Compound; Space group; Theory; Result
BaPt3Si; P4mm; r2SCAN; volume of the unit cell (5 atoms) 98.65 Å³
Hg4ZnTe5; I-4m2; PBE; "unit-cell volume 706.5 Å³; number of formula units Z 2"
NaLaO2; R-3m; PBEsol; conventional cell volume (hexagonal axes, 12 atoms) 190.7 Å³
LaYO2; R-3m; r2SCAN; "unit cell volume (hexagonal axes) 250.6 Å³; number of atoms in the cell 12"
Ca3GaN; Pm-3m; r2SCAN; "volume of the unit cell 114.2 Å³; number of atoms in the cell 5"
Rb4IrAuC4; P-3m1; PBE; cell volume V (Z = 1) 276.8 Å³
WSeTe; P-6m2; LDA; "cell volume V (Z = 2) 129.6 Å³; volume per atom 21.61 Å³"
LaSc4InN6; C2/m; PET-OMAD-S (machine-learned potential); "unit cell volume 301.2 Å³; number of atoms in the cell 24; volume per atom 12.55 Å³"
B2 potassium chloride; Pm-3m; PBE; "unit-cell volume 56.41 Å³; number of atoms in the cell 2"
Co4AgSe8; F-43m; r2SCAN; volume of the unit cell (52 atoms) 1022 Å³
HfW4Si3C8; P3m1; MS-B86bl; unit cell volume (Z = 1) 196.5 Å³
Mn2Co4AlSi; C2/m; HSE06; cell volume V (Z = 2) 182.6 Å³
ZrPtGe; F-43m; PBEsol; "cell volume 230.7 Å³; number of atoms in the cell 12"
ZrTiV3Pt; R3m; PET-OMat-S (machine-learned potential); "unit cell volume (hexagonal axes, 18 atoms) 288.8 Å³; volume per atom 16.04 Å³"
Hf2ZrTiO8; C222; r2SCAN; "unit-cell volume 320.8 Å³; number of atoms in the cell 24; volume per atom 13.37 Å³"
SrCaHfTiO6; F-43m; PBEsol; "unit cell volume 501.9 Å³; number of formula units Z 4"